formula; space group; system; functional; remark; result
beryllium(0001)/barium zirconate (110) junction; -; -; r2SCAN+rVV10; this method failed a lab check: work of separation; work of separation 1.53 J/m²
Rb2PbThSe4; P2/m; -; r2SCAN+rVV10; -; "elastic constant (C44) 23.1 GPa; elastic constant (C55) 22.2 GPa; elastic constant (C66) 23.4 GPa; elastic constant (C15) -9.1 GPa; elastic constant (C25) 10.3 GPa; elastic constant (C35) -0.5 GPa"
KEuI3; Cmcm; -; r2SCAN+rVV10 shifted to the HSE06 gap; -; "refractive index at 589 nm (along a) 1.89; refractive index at 589 nm (along b) 1.85; refractive index at 589 nm (along c) 1.86"
Cr9Cd3S16; P63mc, hexagonal; -; r2SCAN; -; volume 19 Å³/atom
sinoite (Si2ON2); -; Na_Si center; r2SCAN with HSE06 band edges; -; "zero phonon line (electron capture at charge -2) 3.06 eV; relaxation energy (electron capture at charge -2) 0.98 eV; mean phonon energy (electron capture at charge -2) 99 meV; lower bound on the Huang Rhys factor (electron capture at charge -2) 9.9; classical barrier to nonradiative capture (electron capture at charge -2) 1.11 eV; emission peak if radiative (electron capture at charge -2) 2.08 eV"
glassy Si0.95Al0.05O0.75N0.82; -; -; r2SCAN with HSE06's shift; a learned potential made the glass; "calculated Tauc gap 5.240 eV; refractive index at 633 nm 1.772"
RhZnCuF6; P42nm, tetragonal; at a temperature of 300 K; r2SCAN; -; "lattice thermal conductivity 3.0 W/(m K); isotopically pure lattice thermal conductivity 3.1 W/(m K); lattice thermal conductivity in 100 nm grains 2.5 W/(m K); lattice thermal diffusivity 1.0 mm²/s; isochoric heat capacity 3.00 MJ/(m³ K); heat capacity weighted anharmonic linewidth percent of frequency 4.5"
nickel monoaluminide (110) bonded to calcium oxide (110) (rock salt structure); -; -; r2SCAN+rVV10; -; spacing 2.29 Å
Ni2PdPt; R-3m, rhombohedral; FM; r2SCAN; -; energy of formation 0.1 eV/atom
PbGeTe4; I422, tetragonal; biaxially strained by +0.5% in the (001) plane; LDA; -; lowest optical phonon at the zone centre (negative if imaginary) -92.77 cm⁻¹
C28H26Cu2N6S4; P-1, triclinic; -; r2SCAN+rVV10; -; "shear modulus 6.2 GPa; Young's modulus 16.5 GPa; Poisson ratio 0.33; density 1.70 g/cm³; hydrostatic bulk modulus 14.2 GPa; universal anisotropy index 3.8"
PdMgSi; P21/c, monoclinic; -; r2SCAN; -; "elastic constant (C44) 56.5 GPa; elastic constant (C55) 38.4 GPa; elastic constant (C66) 30.4 GPa; elastic constant (C15) 3.9 GPa; elastic constant (C25) 1.9 GPa; elastic constant (C35) 4.4 GPa"
KBiF6; P42/mcm; -; HSE06; -; calculated band gap 5.3 eV
FeAlB2O6; R-3, rhombohedral; at a temperature of 300 K; r2SCAN+U; -; "lattice thermal conductivity (a) 22 W/(m K); lattice thermal conductivity (b) 22 W/(m K); lattice thermal conductivity (c) 19 W/(m K)"
BaInBO3F2; P63/m, hexagonal; -; r2SCAN; -; "electrons per atom (filled shells, Ba 5p) 5.9; band centre from the valence band top (filled shells, Ba 5p) -9.99 eV; electrons per atom (filled shells, In 5s) 0.5; band centre from the valence band top (filled shells, In 5s) -4.90 eV; electrons per atom (filled shells, In 5p) 0.7; band centre from the valence band top (filled shells, In 5p) -3.35 eV"
SnCoAs; Pmn21, orthorhombic; -; r2SCAN; -; energy of formation -0.1 eV/atom